According to HSE06 hybrid DFT, Co₂B₂O₅ in P1̄, triclinic has an electronic permittivity of 3.26, a refractive index of 1.80, a birefringence of 0.101, a reflectance below the gap of 0.082 and an electronic polarisability of 8.98 Å³ per formula unit. As measured, Co2B2O5 (P-1) has a refractive index of 1.86 (at 589 nm, greatest principal value).
According to HSE06 hybrid DFT, Tl₂Fe(SO₄)₂·6H₂O Tutton salt has an electronic permittivity of 2.54, a refractive index of 1.59, a birefringence of 0.022, a reflectance below the gap of 0.052 and an electronic polarisability of 27.7 Å³ per formula unit. In the lab, Tl2Fe(SO4)2·6H2O (P21/c) shows a refractive index of 1.5929 (Tutton's salt, at 589 nm, least principal value) and a size of the birefringence of 0.0233 (monoclinic Tutton's salt, single crystal, at 589 nm).
According to HSE06 hybrid DFT, Ca5V3O12F in P-1 has an electronic permittivity of 3.24, a refractive index of 1.80, a birefringence of 0.023, a reflectance below the gap of 0.082 and an electronic polarisability of 28.8 Å³ per formula unit.
At the r2SCAN meta-GGA level, calcium lead uranium oxide (CaPb₂UO₆) in P2₁/c, monoclinic shows an electronic permittivity of 5.18, an ionic permittivity of 32.5, a refractive index of 2.28, a birefringence of 0.118, a reflectance below the gap of 0.152 and an electronic polarisability of 21.9 Å³ per formula unit.
According to HSE06 hybrid DFT, PtGeSeS₂ in C2/m, monoclinic has an electronic permittivity of 6.77, a refractive index of 2.60, a birefringence of 0.568, a reflectance below the gap of 0.198 and an electronic polarisability of 17.8 Å³ per formula unit.
According to r2SCAN meta-GGA, LiGa(SeO₃)₂ in I4̄2d, tetragonal has an electronic permittivity of 3.13, an ionic permittivity of 4.03, a refractive index of 1.77, a birefringence of 0.061, a reflectance below the gap of 0.077 and an electronic polarisability of 13.6 Å³ per formula unit.
At the HSEsol level, chalcopyrite CdSnP₂ shows an electronic permittivity of 9.85. As measured, it has an electronic permittivity of 10 (chalcopyrite).
According to r²SCAN and r²SCAN+rVV10, Bi₂Se₂S in Pnma, orthorhombic has an electronic permittivity of 14.2, an ionic permittivity of 54.4, a refractive index of 3.77, a birefringence of 0.537, a reflectance below the gap of 0.337 and an electronic polarisability of 26.3 Å³ per formula unit.